DFT results

When Ba2SiSe4 [Pnma, no. 62] is calculated with HSEsol, the volume is 29 Å³ per atom.

We ran PET-MAD-S 1.6+D3(BJ) (machine-learned potential) on a sheet of InGaSe2 (two layers, parallel, Se over Se) and found that its interlayer binding energy E_b of the two sheets is 0.168 J m-2.

When Sr2TmTaO6 [P2_1/c, no. 14] is calculated with PBE (remark: 4f moments left out), the magnetization M is 0.0 μ_B/atom.

We ran PBE on WIr3 [P6_3/mmc, no. 194] and found that its magnetization M is 0.0 μ_B/atom.

When LuHgSeI [Cmcm] is calculated with HSE06, the calculated smallest direct band-gap energy E_g,dir is 1.54 eV.

We ran PBE on cubic TiSnO3 [Pm-3m, no. 221] and found that its formation enthalpy is -2.2 eV per atom.

When ordered Na0.25Li1.75O [P-43m, no. 215] is calculated with PBE (remark: without LO-TO splitting), the highest phonon wavenumber at q = 0 (without LO–TO splitting) is 653 cm⁻¹.

We ran r2SCAN on Na2RhAs [Cmcm, no. 63] and found that its volume is 21 Å³ per atom.